{"formula": "NiVF6", "sg": "R-3", "xc": "r²SCAN+U", "largest atom-resolved magnetic moment [Bohr magnetons]": 1.75, "magnetisation μ0M [T]": 0.00, "energy change from FM to the most stable non-FM ordering [meV per magnetic atom]": -8}
{"formula": "Eu7Er8NbTe16", "sg": "#166", "xc": "r²SCAN+rVV10", "remark": "4f moments left out; the magnetic order is undecided", "largest atom-resolved magnetic moment [Bohr magnetons]": 6.91, "magnetisation μ0M [T]": 0.11, "absolute value of the spin polarization at EF [%]": 2, "energy change from FM to the most stable non-FM ordering [meV per magnetic atom]": -12}